| Compound | Space group | System | Functional | Result |
|---|---|---|---|---|
| monoclinic YMg3Sn6 | P21/m | - | DFT-r2SCAN | electric field gradient Vzz at Y -2.48 ×10²¹ V/m²; ηQ(Y) 0.49 |
| scheelite-type BaMoO4 | - | (110)-oriented surface, top layer O, then O, from the bulk band edges | DFT-r2SCAN | surface IP 7.45 eV |
| hexagonal K3TbSi2O7 | P63/mcm | - | DFT-r2SCAN | average electron effective mass 0.58 m0 |
| tetragonal CmVO4 | I41/amd | - | DFT-r2SCAN | ΔE to next VB (same spin) 0.00 eV |
| rhombohedral Na3Tl3CdCl8 | R-3m | - | r2SCAN+rVV10 shifted to the HSE06 gap | zero-frequency electronic refractive index 1.84; optical dielectric constant 3.39; n(589 nm) 1.89; Δn(λ → ∞) 0.061; refractive-index anisotropy at 589 nm 0.067; reciprocal dispersive power 25 |
| MgCl2(0001)/CaCrO4(100) heterointerface | - | - | r2SCAN+rVV10 with HSE06 band edges | valence band discontinuity ΔEv (positive if higher in MgCl2) -0.477 eV; conduction band discontinuity ΔEc (positive if higher in MgCl2) 2.96 eV |
| Mo4Rh8Co3Ni | Cm | -1% biaxial strain in the (010) plane | DFT-r2SCAN | magnetization M 0.29 μB/atom |
| In7GeIrO8 | F-43m | - | DFT-r2SCAN | max. EO coefficient rij 6.28 pm/V; maximum electro-optic figure of merit n³r 113 pm/V; largest n³r divided by the dielectric constant along the field 6.85 pm/V; RI 2.621 |
| orthorhombic RbGdMnSe3 | Cmcm | - | DFT-HSE06 | calculated bandgap energy 2.91 eV |
| cubic AgZn7 | Fm-3m | - | DFT-r2SCAN | ε2^inter(3 eV) 4.7; ε2^inter(5 eV) 2.3 |
| hexagonal KBaBi | P-62m | - | MN12-SX | average electron effective mass 0.16 m0 |
| monoclinic K2La4Cu4S9 | C2/m | - | DFT-r2SCAN | valence-band separation Ev1 − Ev2 0.00 eV |
| tetragonal MgFeRhO4 | P4122 | at 300 kelvin | r2SCAN+U | size of cubic forces relative to harmonic forces in per cent for classical thermal motion 16; percentage contribution of four-phonon processes to the scattering of heat-carrying phonons 3; Wigner coherence term as a percentage of total κL 1 |
| Cs16Ag8LaSc7Br48 | Fm-3m | - | r2SCAN, without spin-orbit coupling, averaged at 300 K, over all directions | average effective mass of holes 0.94 m0 |
| trigonal CaAl2Ge2O8 | P-3 | - | DFT-HSE06 | calculated bandgap energy 5.68 eV |
| tetragonal RaAuSeF | P4/nmm | (110)-plane biaxial strain: -1.5%, cell clamped out of plane | DFT-r2SCAN | lowest Γ-point phonon frequency excluding acoustic modes (imaginary reported as negative) -61.53 1/cm |